First-principles data

| Formula | Space group | Case | Theory | V_LDA [Å³/atom] | LDA formation energy [eV per atom] |
|---|---|---|---|---|---|
| I3 La3 Sn1 | No. 214 | compare: elements | DFT (LDA) | 35.90 | -1.230 |